Computed values

DFT-PBEsol predicts that trigonal AlGa3N2Sb2 in P3m1, no. 156 has a lowest optical phonon at the zone centre (negative if imaginary) of -39.34 cm⁻¹. MACE-MPA-0 (machine-learned potential) predicts that tetragonal Ca4Mn4Sn3Ge in I4mm, no. 107 (remark: not the ground state) has a lowest optical phonon at the zone centre (negative if imaginary) of 57.25 cm⁻¹. DFT-r2SCAN gives rhombohedral CdMg2S2Se in R3m, no. 160 a lowest optical phonon at the zone centre (negative if imaginary) of 46.43 cm⁻¹. DFT-r2SCAN predicts that orthorhombic Ag3NbSe2Te2 in Cmm2, no. 35 has a lowest optical phonon at the zone centre (negative if imaginary) of 36.72 cm⁻¹, a mean electronic relative permittivity of 6.088 and a long-wavelength refractive index (mean over directions) of 2.467. MACE-MPA-0+D3(BJ) (machine-learned potential) gives CsBaGaCl6 in P312 a lowest optical phonon at the zone centre (negative if imaginary) of -27.04 cm⁻¹. DFT-r2SCAN predicts that orthorhombic Rb2Cu2HfS4 in C222, no. 21 (-1.5% axial strain in the [001] direction) has a lowest optical phonon at the zone centre (negative if imaginary) of 51.90 cm⁻¹. DFT-HSE06 predicts that tetragonal Ca2Sc2O5 in P4/mmm, no. 123 has a lowest optical phonon at the zone centre (negative if imaginary) of -135.2 cm⁻¹. DFT-r2SCAN gives rhombohedral GeSb3 in R-3m, no. 166 a lowest optical phonon at the zone centre (negative if imaginary) of 47.32 cm⁻¹. MACE-MPA-0 (machine-learned potential) gives orthorhombic V5Pt in Cmmm, no. 65 (lattice parameters set to Ta5Pt values) a lowest optical phonon at the zone centre (negative if imaginary) of -58.00 cm⁻¹. PET-MAD-S 1.6 (machine-learned potential) gives rhombohedral La2RuSi in R3m, no. 160 a lowest optical phonon at the zone centre (negative if imaginary) of 62.10 cm⁻¹. DFT-PBEsol gives tetragonal ZrRuN in P4/nmm, no. 129 a lowest optical phonon at the zone centre (negative if imaginary) of 132.7 cm⁻¹. DFT-r2SCAN gives La3As2Te in Immm a lowest optical phonon at the zone centre (negative if imaginary) of 70.35 cm⁻¹. DFT-r2SCAN gives scheelite-type PbWO4 in I41/a, no. 88 a lowest optical phonon at the zone centre (negative if imaginary) of 59.11 cm⁻¹. optB86b-vdW gives monoclinic F in C2/m, no. 12 (at 4.5 GPa) a lowest optical phonon at the zone centre (negative if imaginary) of 115.4 cm⁻¹. HSE12 gives delta′-NbN a lowest optical phonon at the zone centre (negative if imaginary) of 183.0 cm⁻¹. DFT-r2SCAN gives AcBr2I in Cmcm (+3% uniaxial strain along [010]) a lowest optical phonon at the zone centre (negative if imaginary) of 39.54 cm⁻¹, a mean electronic relative permittivity of 4.187 and a long-wavelength refractive index (mean over directions) of 2.046. DFT-PBEsol predicts that orthorhombic Fe2BiSbO8 in Immm, no. 71 (under uniaxial strain of +2.4% in the [100] direction, other dimensions fixed) has a lowest optical phonon at the zone centre (negative if imaginary) of 37.19 cm⁻¹. SevenNet-l3i5+D3(BJ) (machine-learned potential) predicts that tetragonal MgSeO4 in I-4, no. 82 has a lowest optical phonon at the zone centre (negative if imaginary) of 100.0 cm⁻¹. DFT-PBEsol gives rhombohedral MgCd4Se5 in R3m, no. 160 ((0001) in-plane biaxial strain of -2.4%) a lowest optical phonon at the zone centre (negative if imaginary) of 22.60 cm⁻¹. DFT-PBEsol predicts that rhombohedral Ca2LuSbO6 in R-3, no. 148 has a lowest optical phonon at the zone centre (negative if imaginary) of 115.5 cm⁻¹. DFT-r2SCAN gives monoclinic BeCd3Te3S in Cm, no. 8 (lattice parameters set to BeZn3Te3S values) a lowest optical phonon at the zone centre (negative if imaginary) of 17.45 cm⁻¹, a mean electronic relative permittivity of 7.371 and a long-wavelength refractive index (mean over directions) of 2.715. SevenNet-0+D3(BJ) (machine-learned potential) predicts that rhombohedral LiScSn2O6 in R3, no. 146 has a lowest optical phonon at the zone centre (negative if imaginary) of 161.2 cm⁻¹. DFT-r2SCAN gives Cd3Zn2S4Se in R3m (-0.5% uniaxial strain along [11-20]) a lowest optical phonon at the zone centre (negative if imaginary) of 26.31 cm⁻¹. r2SCAN+D3(BJ) gives SeOF2 in P1 (at 2 GPa) a lowest optical phonon at the zone centre (negative if imaginary) of 123.2 cm⁻¹.